Computed values

## KV4O10 in #63
r²SCAN+U results
magnetic moment per formula unit: 1.00 μB

## MnAu6Ag2 in #12
r²SCAN+rVV10 results
magnetic moment per formula unit: 4.55 μB

## LiSi2N3 in Cmc21
HSE06 results
M_tot per f.u.: 0.00 μ_B

## chromium aluminium carbide MAX phase
BLYP results
remark: in its own antiferromagnetic order
total spin moment: 0.00 μB per formula unit

## ScAsSe in #129
rev-vdW-DF2 results
total magnetic moment: 0.00 μB per formula unit

## Ni7Al in #139
r²SCAN results
magnetic moment per formula unit: 3.54 μB

## CaRuRhP2 in P4/nmm
r²SCAN results
remark: the magnetic order is undecided
net magnetic moment: 0.39 μB per formula unit

## Ba4SI3 in R-3m
r²SCAN results
total spin moment: 0.00 μB per formula unit

## Mg6RuO8 in #225
r²SCAN results
net moment per formula unit: 0.00 μB

## Mg3Hg2Se5 in #119
HSE06 results
total spin moment per formula unit: 0.00 μB

## orthorhombic plumbous bromide
HSEsol results
net moment per formula unit: 0.00 μB

## Li3MgPd2Ge2 in #115
r²SCAN results
net magnetic moment: 0.00 μB per formula unit

## MnFeSnF6 in #5
GGA-PBEsol results
remark: another spin order may be lower
magnetic moment: 9.0 μB/formula unit

## Ba2FeTaO6 (barium iron tantalate) in #123
HSE06 results
remark: not the ground state
net moment per formula unit: 5.0 μB

## KErO2 in #166
vdW-DF2 results
remark: other calculations of this phase find no net moment
total magnetic moment per formula unit: 3.0 μB

## gamma′-trinickel aluminide
GGA-PBEsol results
total magnetic moment: 0.71 μB/formula unit

## NiIrSi2 in #31
r²SCAN results
net moment per formula unit: 0.00 μB

## KBa5(BO3)3Te in I4/mcm
HSE06 results
magnetic moment: 0.00 μB per formula unit

## K2MoCl4Br2 in C2/m
GGA-PBEsol results
remark: another spin order may be lower
net magnetic moment: 2.00 μB per formula unit

## Co2CuAu3In6 in #10
WC results
remark: doubtful; another spin order may be lower
M_tot: 1.57 μB per formula unit

## La2Pt3 in #127
r²SCAN results
magnetic moment: 0.00 μB/formula unit

## SrCaH2F2 in #11
optB86b-vdW results
total spin moment per formula unit: 0.00 μB

## Ru4Co4Si3Ge in Pm
GGA-PBEsol results
net moment per formula unit: 0.33 μB

## Rb3Mn2Ge2O8 in #1
GGA-PBE results
M_tot per f.u.: 0.00 μ_B

## RbCuInBr6 in #1
r²SCAN+U+rVV10 results
M_tot per f.u.: 0.00 μ_B

## Ca3NiO4 in #167
HSE06 results
remark: another spin order may be lower
magnetic moment: 2.0 μB per formula unit

## SrCuF5 in #15
r²SCAN results
net moment per formula unit: 0.00 μB

## stannite CuZn2InS4 in I-42m
r²SCAN results
total spin moment per formula unit: 0.00 μB

## Ba3MgTe2S3 in #193
r²SCAN+rVV10 results
magnetic moment: 0.00 μB per formula unit

## MnNiAl2 in #123
GGA-PBE results
total magnetic moment: 2.15 μB/formula unit

## PuAl3 in Pm-3m
mBEEF results
M_tot per f.u.: 0.00 μ_B

## MnBe2 in #194
r²SCAN results
net moment: 0.00 μB/formula unit